First-principles data

crystal & space group & case & functional & share of the heat-carrying phonons' scattering that is by four-phonon collisions at 300 K by the Boltzmann equation in r2SCAN+U [%] & free path beyond which half of the heat is carried at 300 K by the Boltzmann equation in r2SCAN+U [nm] \\
\hline
monoclinic TaCrO₄ & P2/m, #10 & temperature: 300 & r2SCAN+U & 9.0 & 29.5 \\